CsY(SeO<sub>4</sub>)<sub>2</sub> (P-3m1, no. 164)
functional: r2SCAN meta-GGA
formation energy relative to the convex hull: 9 meV per atom
cohesive energy per atom: 4.41 eV atom⁻¹
crystallographic density D<sub>x</sub>: 3.47 g/cm³

Li2RbSe4Ta (Ama2)
functional: r2SCAN+rVV10
formation energy relative to the convex hull: 21 meV per atom
cohesive energy per atom: 4.12 eV atom⁻¹
crystallographic density D<sub>x</sub>: 4.22 g/cm³
SOC-corrected formation energy: -1.222 eV atom⁻¹

Na4La2Br9 (P-3c1)
functional: r2SCAN+rVV10
formation energy relative to the convex hull: 59 meV per atom
cohesive energy per atom: 3.69 eV atom⁻¹
crystallographic density D<sub>x</sub>: 3.80 g/cm³

CeCl8Rb2 (C2/m)
functional: r2SCAN+rVV10
formation energy relative to the convex hull: 50 meV per atom
cohesive energy per atom: 3.43 eV atom⁻¹
crystallographic density D<sub>x</sub>: 2.78 g/cm³

Sr<sub>2</sub>CrO<sub>4</sub> (P2<sub>1</sub>/c, no. 14)
functional: r2SCAN+U
formation energy relative to the convex hull: 5 meV per atom
crystallographic density D<sub>x</sub>: 4.62 g/cm³

SrCuAs (I4<sub>1</sub>md, no. 109)
functional: r2SCAN meta-GGA
formation energy relative to the convex hull: 53 meV per atom
cohesive energy per atom: 3.74 eV atom⁻¹
crystallographic density D<sub>x</sub>: 5.61 g/cm³

Ba2Zn7F18 (P-1)
functional: r2SCAN meta-GGA
formation energy relative to the convex hull: 0.0 meV per atom
cohesive energy per atom: 4.09 eV atom⁻¹
crystallographic density D<sub>x</sub>: 5.23 g/cm³

CsGdPo<sub>2</sub> (R-3m, no. 166)
functional: r2SCAN+rVV10
formation energy relative to the convex hull: 0.0 meV per atom
cohesive energy per atom: 3.87 eV atom⁻¹
crystallographic density D<sub>x</sub>: 6.99 g/cm³
SOC-corrected formation energy: -1.282 eV atom⁻¹